PET-MAD-S 1.6 (machine-learned potential) gives Rb2GeClBr5 [I4mm] a conventional cell volume (Z = 2) of 567.5 Å³ and a volume per atom of 31.53 Å³. DFT-PBEsol predicts that O4SSeZn6 [P-3m1] has a unit cell volume (Z = 1) of 144.0 Å³. LAK predicts that tetragonal O3PbTi [P4mm] has a unit cell volume of 69.74 Å³, a number of atoms in the cell of 5 and a volume per atom of 13.95 Å³. DFT-HSE06 gives As4Cl6Cs3F7O [P1] a unit cell volume of 646.8 Å³ and a number of formula units Z of 1.